According to r2SCAN meta-GGA, TaCo4Pd (space group F-43m) has a calculated energy gap of 0.00 eV.
According to HSE06 hybrid DFT, K2CaYbBi2 (space group P-4m2) has a calculated energy gap of 1.30 eV.